Simulation summary

Within HSE06, SnInErCl6 [P312] (remark: 4f levels left out) is found to have a computed Eg^dir of 4.08 eV, a computed energy gap including spin-orbit interaction of 3.90 eV and a computed spin-orbit-corrected direct band-gap energy of 4.02 eV.
Within r2SCAN, PdCa2O4 [Pbam] (at T = 600 K) is found to have a lattice thermal conductivity κL of 7.1 W/(m·K), an isotope-pure lattice thermal conductivity (LTC) of 7.2 W/(m·K), a phonon thermal conductivity for a grain size of 100 nm of 5.4 W/(m·K), a phonon thermal diffusivity Dph of 2.3 mm²/s, a ρc_v of 3.12 MJ/(m³ K) and an anharmonic linewidth/frequency (heat-capacity-weighted, %) of 2.4.
MgP2 [Cmce] was studied in r2SCAN + spin-orbit coupling (remark: The undoped crystal's own electrons and holes change the coefficient by 10 μV/K or more up to 10¹⁸ per cm³ at 900 K, and the second set's often at heavier doping and lower temperature too. Those values hang on the gap, and on giving electrons and holes the same relaxation time. r2SCAN usually makes a gap too narrow. HSE06 gives these bands a gap of 1.30 eV), where its intrinsic a-axis thermopower at 600 K equals -386 uV/K, its intrinsic a-axis thermopower at 900 K equals -282 uV/K, its undoped thermopower at 600 K with ∇T along b equals -377 uV/K, its undoped thermopower at 900 K with ∇T along b equals -285 uV/K, its intrinsic Seebeck coefficient along the c axis at 600 K equals -538 uV/K and its intrinsic Seebeck coefficient along the c axis at 900 K equals -355 uV/K.
BaCu4P2 [R-3m] was studied in MACE-MPA-0 (machine-learned potential), where its polycrystalline shear modulus in the Voigt-Reuss-Hill approximation equals 30.48 GPa, its E_Hill equals 81.50 GPa, its C11 equals 147.6 GPa, its C12 equals 68.96 GPa, its C13 equals 44.42 GPa and its C33 equals 141.8 GPa.
spinel CoCr2O4 [Fd-3m] (at 300 K) was studied in r2SCAN+U, where its phonon frequency at which cumulative κ_lat reaches 50% of the total equals 86 1/cm and its phonon frequency at which cumulative κ_lat reaches 90% of the total equals 240 1/cm.
Within r2SCAN, PbB4O7 [Pmn2_1] is found to have an ε∞ of 3.70, a lattice contribution to the static dielectric constant of 12.4, an index of refraction of 1.92, an optical anisotropy Δn of 0.008, an electronic zero-frequency reflectivity R(0) of 0.100 and an electronic polarizability of 11.6 Å³ per formula unit. In experiments on it, the refractive index is 1.915 (at 589 nm, lower of two listed indices).
ZnV3 [Pm-3n] (at the lattice parameters of V3Au) was studied in r2SCAN, where its total magnetic moment per atom equals 0.61 μ_B/atom.
Within r2SCAN, Pd2Sr3O5 [Immm] is found to have a number of electrons in occupied 4d states per Pd atom of 8.6, a palladium 4d band centre (filled states only, Fermi level at zero) of -2.75 eV, a number of electrons in occupied 2p states per O atom of 5.2 and an oxygen 2p band centre (filled states only, Fermi level at zero) of -3.01 eV.
AlGa4Pd3La2 [P-4m2] was studied in r2SCAN, where its Al NQCC (absolute value) equals 5.42 MHz and its highest nuclear quadrupole resonance frequency of aluminum equals 1.63 MHz.
Cs2TiI2Br4 [I4/mmm] was studied in r2SCAN + spin-orbit coupling, where its electronic band gap at the r2SCAN+SOC level equals 1.09 eV. Experimentally, Cs2TiI2Br4 (phase not stated) has a band gap of 1.38 eV.
C14H15ClO2 [P2_1] was studied in r2SCAN+rVV10, where its effective electron mass in the a direction equals 7.3 m0 and its effective mass of electrons along the crystallographic b axis equals 13 m0.
Within r2SCAN, Cu2EuBaSe2F2 [P4mm] is found to have a total magnetic moment per atom of 0.88 μ_B/atom.
F on S's site in Na2Cu2ZrS4 [C2/m] (site 4i at 0.49 0 0.25, in the growth that favours it most) was studied in r2SCAN with HSE06 band edges (remark: further charges may be stable), where its formation energy with the Fermi level at midgap equals 1.14 eV.
In3Ru [P4_2/mnm] was studied in PBEsol+DMFT, where its maximum long-time d-shell magnetic moment in the paramagnetic phase equals 0.000 μ_B and its largest instantaneous d-shell magnetic moment equals 1.446 μ_B.
Within r2SCAN, Ga4AgPdSc2 [Amm2] is found to have a number of electrons in occupied 3d states per Sc atom of 1.8, a scandium 3d band centre (filled states only, Fermi level at zero) of -1.94 eV, a number of electrons in occupied 4d states per Pd atom of 9.2, a palladium 4d band centre (filled states only, Fermi level at zero) of -3.79 eV, a number of electrons in occupied 4d states per Ag atom of 9.6 and a silver 4d band centre (filled states only, Fermi level at zero) of -5.97 eV.
Within TASK, Al4Ga3InN8 [R3m] is found to have a computed direct band gap of 2.209 eV.
Within r2SCAN, Pd2AsTe [P21/c] is found to have a ΔEf of -0.33 eV atom⁻¹.
Rb2HgNp3O12 [C2/m] was studied in r2SCAN, where its net spin moment with SOC equals 0.95 μB per formula unit.
Within r2SCAN+rVV10, Ba2AsTe4 [P2_1/m] is found to have an atomic volume of 36.1 Å³/atom.
Within r2SCAN+U, TiMo(PO4)3 [R3c] is found to have a ΔEf of -2.53 eV atom⁻¹.
PtSi [Cmcm] was studied in r2SCAN, where its density of states at the Fermi energy equals 0.27 per eV per atom.
MnP-type ZrTe [Pnma] was studied in r2SCAN, where its energy of the highest-frequency phonon mode equals 28 meV.
AgCuHgSiSe4 [I-4] was studied in HSE06 + spin-orbit coupling, where its intrinsic thermopower at 600 K equals -488 uV/K and its intrinsic thermopower at 900 K equals -319 uV/K.
BiAl2As [I-42d] (at T = 300 K) was studied in r2SCAN+rVV10, where its a-axis lattice thermal conductivity equals 20 W/(m·K), its b-direction phonon thermal conductivity kph equals 20 W/(m·K) and its lattice thermal conductivity along the c axis equals 17 W/(m·K).